Calculated properties

As₂BIn₄P₃ [Imm2, #44] by revTPSS → 50th-percentile optical transition energy 3.595 eV
ordered CuInTe₀.₅S₁.₅ [C2, #5], Mg_Cu defect, under the most favorable growth conditions for the defect by r2SCAN with HSE06 band edges → formation energy at the VBM for charge state +1 -0.19 eV, formation energy at the VBM for charge state 0 0.84 eV